Computed values

When Sr₂FeSbO₆ [I4/m] is calculated with r2SCAN+U, the effective mass of conduction electrons within the a–b plane is 1.4 m_0 and the conduction-band effective mass along c is 3.8 m_0.
We ran r2SCAN on Ba3Al(BO3)3 [R-3] and found that its effective mass of conduction electrons within the a–b plane is 1.6 m_0 and its conduction-band effective mass along c is 0.95 m_0.